According to r2SCAN meta-GGA, MnIrPtAl (No. 216) has a cell volume V (Z = 4) of 226.7 Å³.